We ran r2SCAN+rVV10 on C12H24N2O2 (P21/c, no. 14) and found that its average atomic basin volume of carbon from Bader analysis is 7.6 Å^3, its average atomic basin volume of hydrogen from Bader analysis is 6.1 Å^3, its average atomic basin volume of oxygen from Bader analysis is 16.1 Å^3 and its average atomic basin volume of nitrogen from Bader analysis is 11.2 Å^3. When MoMg3P4 (Pmn21, no. 31) is calculated with DFT (PBEsol), the bulk elastic modulus is 57 GPa. We ran DFT (r2SCAN) on Fe3Ru (Pmmn) and found that its heat of formation is 0.15 eV per atom. We ran r2SCAN+rVV10 on Sn2Tl2RbI7 (Imm2, no. 44) and found that its principal component of the electric field gradient at the tin site is -5.91 ×10²¹ V/m² and its ηQ(Sn) is 0.69.